[r2SCAN] YCdSi (P-6m2): conventional cell volume = 66.66 Å³, number of formula units Z = 1
[r2SCAN] K3Al4(PO4)2F9 (#11): conventional cell volume = 653.1 Å³, number of formula units Z = 2
[rVV10] Hf2SnS2Se4 (P3m1): conventional cell volume = 226.1 Å³, number of atoms in the cell = 9
[r2SCAN] MgGeAsP (I212121): conventional cell volume = 372.1 Å³, number of formula units Z = 4
[r2SCAN+rVV10] thallium copper uranium telluride TlCuUTe3 (#63): conventional cell volume = 737.3 Å³, number of formula units Z = 4
[vdW-DF3-opt2] CsCl-type cesium bromide: conventional cell volume (Z = 1) = 76.66 Å³, volume per atom = 38.33 Å³
[PBEsol] zinc mercury selenide ZnHgSe2 (#65): conventional cell volume = 429.2 Å³, number of formula units Z = 4
[LDA] sodium scandium telluride NaScTe2 (#194): conventional cell volume = 219.9 Å³, number of formula units Z = 2, volume per atom = 27.49 Å³
[PBE] Ga4NAs3 (#121): conventional cell volume (16 atoms) = 321.2 Å³
[PET-OMAD-S+D3(BJ) (machine-learned potential)] rubidium calcium iodide RbCaI3 (#62): conventional cell volume = 741.4 Å³, number of formula units Z = 4, volume per atom = 37.07 Å³
[r2SCAN] Ag3Cu2 intermetallic (#69): conventional cell volume = 299.5 Å³, number of atoms in the cell = 20, volume per atom = 14.97 Å³
[AM05] Rb5CuBi2 intermetallic (#166): conventional cell volume (hexagonal axes) = 1003 Å³, number of atoms in the cell = 24, volume per atom = 41.78 Å³
[r2SCAN] barium chromium ruthenium hydride BaCrRuH6 (#9): conventional cell volume = 424.1 Å³, number of formula units Z = 4
[r2SCAN] chalcopyrite copper indium sulfide (#122): conventional cell volume = 339.0 Å³, number of formula units Z = 4, volume per atom = 21.19 Å³
[r2SCAN] cesium graphite (CsC8) (#70): conventional cell volume = 1017 Å³, number of atoms in the cell = 72
[PBE] Sn2GeSiTe8 (#47): conventional cell volume = 401.7 Å³, number of formula units Z = 1, volume per atom = 33.48 Å³